rhombohedral RbYS2 [R3m] was studied in PBEsol, where its cell volume V (hexagonal axes) equals 318.8 Å³, its number of formula units Z equals 3 and its volume per atom equals 26.56 Å³.
Within PBEsol, Pb2Zn5S5Te2 [R3m] is found to have a conventional cell volume (hexagonal axes) of 1062 Å³ and a number of formula units Z of 3.
Within r2SCAN, hexagonal Ba2La3Si7 [P-62m] is found to have a unit cell volume of 312.6 Å³ and a number of formula units Z of 1.
HfTaN [P4/nmm] was studied in r2SCAN, where its unit cell volume (6 atoms) equals 84.42 Å³ and its volume per atom equals 14.07 Å³.
Within r²SCAN+U, tetragonal MnSn2O6 [P42/mnm] is found to have a unit cell volume of 200.5 Å³ and a number of atoms in the cell of 18.
Within r2SCAN, rhombohedral Sc2Zr2MoTc7 [R3m] is found to have a conventional cell volume (hexagonal axes, Z = 3) of 613.8 Å³.
tetragonal PbZrO3 (lead zirconate) [P4mm] was studied in PBEsol, where its unit cell volume (5 atoms) equals 72.03 Å³.
Within SevenNet-0 (machine-learned potential), orthorhombic InB4P5 [Imm2] is found to have a cell volume V of 276.6 Å³ and a number of formula units Z of 2.